Formula; Space group; Case; Functional; Result
AlIn3Sb4; P-43m, no. 215; point defect Sb_{Al}; r²SCAN+rVV10 with HSE06 band edges; "number of unpaired spins in charge state +2 0.00; number of unpaired spins in charge state +1 1; number of unpaired spins in charge state 0 0.00"
Ti3Sr2O8; C2/m, no. 12; point defect N_{O}, site 4i at 0.09 0 0.4; r²SCAN with HSE06 band edges; "number of unpaired spins in charge state +3 0.00; number of unpaired spins in charge state +2 1; number of unpaired spins in charge state +1 0.00; number of unpaired spins in charge state -1 0.00"